Simulation summary

Formula; Symmetry; Functional; Width of hyperbolic range [eV]; Mean interband ε2 from 800 to 2500 nm
Cu₃Bi; P3̄m1; r2SCAN+rVV10; 0.00; 35